DFT results

When Ru2NiCu5 (P3m1) is calculated with r²SCAN, the unit cell volume (8 atoms) is 96.62 Å³.

When ZnInAsTe (Pmm2) is calculated with HSE, the unit cell volume (4 atoms) is 115.1 Å³.

When Y2Mg4C3Se (P2_1/c) is calculated with r2SCAN+rVV10, the unit cell volume (80 atoms) is 1495 Å³.

When Mg2NiP2 (P-3m1) is calculated with r2SCAN+rVV10, the unit cell volume (Z = 2) is 167.4 Å³.

We ran PET-OMAD-S (machine-learned potential) on WNbCu3Al3 (P4mm) and found that its unit cell volume is 112.5 Å³, its number of atoms in the cell is 8 and its volume per atom is 14.07 Å³.

We ran PBE+U on EuPd2Al3 (P6/mmm) and found that its conventional cell volume (Z = 3) is 339.5 Å³ and its volume per atom is 18.86 Å³.

We ran GGA-PBEsol on Mo2NiCo (P4/mmm) (remark: doubtful) and found that its unit cell volume (Z = 1) is 50.42 Å³.

When HgZn2SeTe2 (P3m1) is calculated with Stillinger-Weber (force field), the cell volume V is 167.6 Å³, the number of formula units Z is 1 and the volume per atom is 27.94 Å³.

We ran PET-OMat-S+D3(BJ) (machine-learned potential) on wurtzite magnesium oxide (P6_3mc) and found that its cell volume V is 47.46 Å³ and its number of formula units Z is 2.

When CuNbF6 (Fm-3m) is calculated with SevenNet-l3i5+D3(BJ) (machine-learned potential), the cell volume is 551.2 Å³ and the number of formula units Z is 4.

We ran r²SCAN on LiCdPaS4 (Imma) and found that its unit-cell volume is 669.2 Å³, its number of atoms in the cell is 28 and its volume per atom is 23.90 Å³.

When ordered SiSe1.5S0.5 (P2_1) is calculated with DFT-LDA, the unit cell volume (12 atoms) is 289.6 Å³.

We ran r²SCAN on Li6AgCd2 (R-3m) and found that its conventional cell volume (hexagonal axes, Z = 3) is 469.5 Å³.

When MgIn2Ga (R3m) is calculated with r²SCAN, the conventional cell volume (hexagonal axes) is 874.1 Å³ and the number of atoms in the cell is 36.

We ran r2SCAN+rVV10 on Li2BaGa2 (I4/mmm) and found that its unit-cell volume is 236.8 Å³, its number of formula units Z is 2 and its volume per atom is 23.68 Å³.

We ran r²SCAN on LiLaSn (P6_3/mmc) and found that its unit cell volume (12 atoms) is 324.0 Å³.

When ordered Mg0.2Zn0.8Se0.8Te0.2 (Cm) is calculated with r²SCAN, the unit cell volume (20 atoms) is 491.1 Å³.

We ran HSE06+D3 on Cd2SnS4 (I-42m) and found that its unit cell volume (14 atoms) is 353.5 Å³ and its volume per atom is 25.25 Å³.

We ran GGA-PBEsol on ordered Y2Si1.5Ge0.5O7 (Pm) and found that its volume of the conventional unit cell (22 atoms) is 285.0 Å³.

We ran GGA-PBEsol on Ag2Al2SeS3 (C2) and found that its unit cell volume is 343.2 Å³ and its number of formula units Z is 2.

When ordered Hf0.5Zr0.5O2 (I-4m2) is calculated with SevenNet-l3i5 (machine-learned potential), the volume of the unit cell is 174.2 Å³ and the number of atoms in the cell is 12.

We ran MS1 on Au3NbSe2STe (Cm) and found that its unit cell volume is 435.6 Å³ and its number of formula units Z is 2.

We ran r²SCAN on BaLa4Ti4O15 (P3c1) and found that its unit cell volume is 608.6 Å³ and its number of formula units Z is 2.

When Ti4Ta3VC8 (C2/m) is calculated with r²SCAN, the unit-cell volume is 333.5 Å³, the number of atoms in the cell is 32 and the volume per atom is 10.42 Å³.